DFT results

* ZnBeO2 [I-42d]: r²SCAN EFG tensor eigenvalue V_zz for Zn 4.35 ×10²¹ V/m², asymmetry parameter η of the Zn EFG tensor 0.00, magnitude of the Zn quadrupole coupling constant 12.8 MHz, frequency of the uppermost Zn NQR line 3.85 MHz, EFG tensor eigenvalue V_zz for Be -0.06 ×10²¹ V/m², asymmetry parameter η of the Be EFG tensor 0.00
* La2MgPd3P4 [P-4m2]: r²SCAN EFG tensor eigenvalue V_zz for La -1.31 ×10²¹ V/m², asymmetry parameter η of the La EFG tensor 0.14, magnitude of the La quadrupole coupling constant 6.55 MHz, frequency of the uppermost La NQR line 1.40 MHz, EFG tensor eigenvalue V_zz for Mg 0.06 ×10²¹ V/m², asymmetry parameter η of the Mg EFG tensor 0.00
* Tl2CoBr2F2 [C2/m]: r²SCAN+U+rVV10 EFG tensor eigenvalue V_zz for Br -8.39 ×10²¹ V/m², asymmetry parameter η of the Br EFG tensor 0.36, magnitude of the Br quadrupole coupling constant 62.6 MHz, frequency of the uppermost Br NQR line 32.0 MHz, EFG tensor eigenvalue V_zz for F 5.48 ×10²¹ V/m², asymmetry parameter η of the F EFG tensor 0.30
* C24H28O11S2 [C2]: r²SCAN+rVV10 EFG tensor eigenvalue V_zz for S 7.13 ×10²¹ V/m², asymmetry parameter η of the S EFG tensor 0.06, magnitude of the S quadrupole coupling constant 12.0 MHz, frequency of the uppermost S NQR line 5.98 MHz
* K2PbMgCl6 [P2_1/c]: r²SCAN+rVV10 EFG tensor eigenvalue V_zz for Mg 0.195 ×10²¹ V/m², asymmetry parameter η of the Mg EFG tensor 0.65, magnitude of the Mg quadrupole coupling constant 0.940 MHz, frequency of the uppermost Mg NQR line 0.264 MHz
* La3YO6 [Ia-3]: r²SCAN EFG tensor eigenvalue V_zz for La -14.5 ×10²¹ V/m², asymmetry parameter η of the La EFG tensor 0.96, magnitude of the La quadrupole coupling constant 72.1 MHz, frequency of the uppermost La NQR line 13.9 MHz, EFG tensor eigenvalue V_zz for Y 11.5 ×10²¹ V/m², asymmetry parameter η of the Y EFG tensor 0.00
* NiRu2Pt [Pmma]: r²SCAN EFG tensor eigenvalue V_zz for Ni -0.62 ×10²¹ V/m², asymmetry parameter η of the Ni EFG tensor 0.57, magnitude of the Ni quadrupole coupling constant 2.43 MHz, frequency of the uppermost Ni NQR line 1.28 MHz
* monoclinic Li2Mn(SO4)2: r²SCAN+U EFG tensor eigenvalue V_zz for Li -0.068 ×10²¹ V/m², asymmetry parameter η of the Li EFG tensor 0.04, magnitude of the Li quadrupole coupling constant 0.066 MHz, frequency of the uppermost Li NQR line 0.033 MHz, EFG tensor eigenvalue V_zz for Mn -2.36 ×10²¹ V/m², asymmetry parameter η of the Mn EFG tensor 0.53
* Pd5Au2Ga [I4/mmm]: r²SCAN EFG tensor eigenvalue V_zz for Ga -1.37 ×10²¹ V/m², asymmetry parameter η of the Ga EFG tensor 0.00, magnitude of the Ga quadrupole coupling constant 5.67 MHz, frequency of the uppermost Ga NQR line 2.84 MHz
* Cu3Cr8SnS16 [R3m]: r²SCAN EFG tensor eigenvalue V_zz for Sn -0.88 ×10²¹ V/m², asymmetry parameter η of the Sn EFG tensor 0.00
* Ba2InUO6 [I4/m]: r²SCAN+U EFG tensor eigenvalue V_zz for Ba -5.85 ×10²¹ V/m², asymmetry parameter η of the Ba EFG tensor 0.00, magnitude of the Ba quadrupole coupling constant 33.4 MHz, frequency of the uppermost Ba NQR line 16.7 MHz, EFG tensor eigenvalue V_zz for In 0.11 ×10²¹ V/m², asymmetry parameter η of the In EFG tensor 0.00
* ZrNiAs2 [P4/nmm]: r²SCAN EFG tensor eigenvalue V_zz for Zr -1.96 ×10²¹ V/m², asymmetry parameter η of the Zr EFG tensor 0.00, magnitude of the Zr quadrupole coupling constant 8.35 MHz, frequency of the uppermost Zr NQR line 2.50 MHz, EFG tensor eigenvalue V_zz for Ni 2.78 ×10²¹ V/m², asymmetry parameter η of the Ni EFG tensor 0.00
* Mg2NiIr3Ge4 [P-4m2]: r²SCAN EFG tensor eigenvalue V_zz for Mg 0.71 ×10²¹ V/m², asymmetry parameter η of the Mg EFG tensor 0.10, magnitude of the Mg quadrupole coupling constant 3.44 MHz, frequency of the uppermost Mg NQR line 1.03 MHz, asymmetry parameter η of the Ni EFG tensor 0.00
* YMnSi2 [Cmcm]: r²SCAN EFG tensor eigenvalue V_zz for Y -1.20 ×10²¹ V/m², asymmetry parameter η of the Y EFG tensor 0.43, EFG tensor eigenvalue V_zz for Mn -0.32 ×10²¹ V/m², asymmetry parameter η of the Mn EFG tensor 0.87, magnitude of the Mn quadrupole coupling constant 2.55 MHz, frequency of the uppermost Mn NQR line 0.688 MHz
* AuNb2S6 [C2/m]: r²SCAN+rVV10 EFG tensor eigenvalue V_zz for Nb -5.42 ×10²¹ V/m², asymmetry parameter η of the Nb EFG tensor 0.90, magnitude of the Nb quadrupole coupling constant 41.9 MHz, frequency of the uppermost Nb NQR line 6.51 MHz
* RbCd2GaO4 [I-42m]: r²SCAN EFG tensor eigenvalue V_zz for Rb 1.04 ×10²¹ V/m², asymmetry parameter η of the Rb EFG tensor 0.00, magnitude of the Rb quadrupole coupling constant 3.36 MHz, frequency of the uppermost Rb NQR line 1.68 MHz, EFG tensor eigenvalue V_zz for Cd 15.8 ×10²¹ V/m², asymmetry parameter η of the Cd EFG tensor 0.00